Calculated properties

TPSS gives rock-salt ScN [No. 225] a unit-cell volume of 91.88 Å³ and a number of formula units Z of 4.